Within optB88-vdW, HfSn2S5Se (Cm) is found to have a cell volume of 432.9 Å³ and a number of formula units Z of 2.

TiMo₃CN₃ (P3m1) was studied in DFT-PBEsol, where its unit cell volume equals 79.06 Å³ and its number of formula units Z equals 1.

CoGe2 (P-3m1) was studied in DFT-PBE, where its unit cell volume (Z = 1) equals 44.51 Å³.

intermetallic Cu₃Co₂PtNi₂ (Fmmm) was studied in DFT-r2SCAN, where its unit-cell volume (32 atoms) equals 378.8 Å³.

Within r2SCAN+U, the silver cobalt fluoride AgCoF₈ (C2/m) is found to have a cell volume of 258.0 Å³ and a number of atoms in the cell of 20.

the lithium barium indium phosphide LiBaInP₂ (Pmc2₁) was studied in HSEsol, where its cell volume (20 atoms) equals 462.4 Å³ and its volume per atom equals 23.12 Å³.

Within DFT-r2SCAN, molybdenum dioxide (Pnma) is found to have a volume of the conventional unit cell (Z = 12) of 387.7 Å³ and a volume per atom of 10.77 Å³.

the lanthanum platinum phosphide LaPtP (P-6m2) was studied in r2SCAN-L, where its cell volume (3 atoms) equals 63.88 Å³.

Within SevenNet-0 (machine-learned potential), magnesium aluminate (R3m) is found to have a cell volume V (hexagonal axes, 42 atoms) of 407.2 Å³.

the cesium terbium vanadium oxide Cs₃TbV₂O₈ (P2₁/m) was studied in PBE+U, where its unit cell volume (28 atoms) equals 562.2 Å³ and its volume per atom equals 20.08 Å³.

Y₃InO₅S (R3m) was studied in DFT-HSE06, where its volume of the conventional unit cell (hexagonal axes, Z = 3) equals 458.1 Å³.

the titanium nitride Ti₄N (Pm-3m) was studied in DFT-r2SCAN, where its cell volume V equals 72.20 Å³, its number of atoms in the cell equals 5 and its volume per atom equals 14.44 Å³.

Within DFT-PBEsol, the barium aluminum molybdenum oxide Ba₃Al₂MoO₉ (P-3m1) is found to have a unit-cell volume of 182.2 Å³ and a number of atoms in the cell of 15.

Mg3Au2Cu (Cmmm) was studied in PET-OMat-S (machine-learned potential), where its unit cell volume equals 207.1 Å³ and its number of formula units Z equals 2.

Within PBE+D3(BJ), Nb₃SnS₆Se₂ (Pm) is found to have a unit cell volume of 245.4 Å³, a number of atoms in the cell of 12 and a volume per atom of 20.45 Å³.

NaEuCl4 (P2/c) was studied in r2SCAN+rVV10, where its unit cell volume (Z = 2) equals 325.6 Å³.

the magnesium copper nitride MgCuN (F-43m) was studied in DFT-PBEsol, where its unit-cell volume (12 atoms) equals 131.5 Å³.

Within HISS, the strontium silver silicide SrAgSi (P6₃/mmc) is found to have a unit cell volume of 152.8 Å³, a number of formula units Z of 2 and a volume per atom of 25.47 Å³.

Within DFT-r2SCAN, EuMoO₄Br (P-1) is found to have a conventional cell volume (28 atoms) of 521.1 Å³ and a volume per atom of 18.61 Å³.

Within LAK, the magnesium palladium phosphide MgPd₅P (P4/mmm) is found to have a unit cell volume of 112.4 Å³ and a number of atoms in the cell of 7.

Within SCAN, SrNiCuSi (R3m) is found to have a conventional cell volume (hexagonal axes, 12 atoms) of 224.5 Å³.

Zn2SiGeN4 (Pc) was studied in DFT-PBEsol, where its cell volume equals 172.3 Å³ and its number of formula units Z equals 2.

Within DFT-HSE06, intermetallic HfIr (P4/mmm) is found to have a unit-cell volume (Z = 1) of 34.53 Å³.

Within DFT-PBEsol, BAl₃P₃As (Pmm2) is found to have a volume of the conventional unit cell of 148.8 Å³ and a number of atoms in the cell of 8.

Within DFT-PBEsol, Co2InAg3Cu4 (Amm2) is found to have a unit cell volume (Z = 2) of 273.7 Å³.

intermetallic BaAu₂Al₂ (P4/nmm) was studied in MACE-MPA-0 (machine-learned potential), where its unit cell volume (10 atoms) equals 233.1 Å³ and its volume per atom equals 23.31 Å³.

KAuCdSe2 (P2/c) was studied in PET-MAD-S 1.6 (machine-learned potential), where its cell volume V equals 288.2 Å³ and its number of atoms in the cell equals 10.

intermetallic BaMgIn₂ (Fm-3m) was studied in DFT (LDA), where its unit-cell volume (16 atoms) equals 441.2 Å³ and its volume per atom equals 27.58 Å³.

USI₃ (Imma) was studied in r2SCAN+rVV10, where its unit cell volume (Z = 4) equals 810.4 Å³.

Al₆SbAs₄P (Cm) was studied in DFT-PBEsol, where its cell volume equals 560.5 Å³ and its number of formula units Z equals 2.

Within DFT-PBE, Sc2ZrAs2Se2 (Pmmm) is found to have a cell volume V of 159.8 Å³ and a number of formula units Z of 1.

Within HISS, intermetallic CrAl (Fd-3m) is found to have a conventional cell volume (16 atoms) of 245.6 Å³.